Simulation summary

## Ir1 Mg4 Pd3 (space group P4/mmm)
r2SCAN results
nearest neighbours (Mg–Ir): 2.67 Å
nearest neighbours (Mg–Pd): 2.71 Å

## Mg4Al3 (space group C2/m)
r2SCAN results
nearest neighbours (Mg–Al): 2.97 Å
nearest neighbours (Mg–Mg): 2.98 Å

## Na2 Ni1 O2 Rb1 (space group I4/mmm)
r2SCAN results
nearest neighbours (Ni–O): 1.76 Å
nearest neighbours (Na–O): 2.39 Å
nearest neighbours (Rb–O): 2.97 Å

## Mn1 Te4 V1 (space group P2/m)
r2SCAN+rVV10 results
nearest neighbours (Mn–Te): 2.68 Å
nearest neighbours (V–Te): 2.72 Å